Simulation summary

According to DFT (r2SCAN), Sc5HfRh4 [P4/mmm] has an electronic density of states at the Fermi level N(EF) of 0.53 per eV per atom.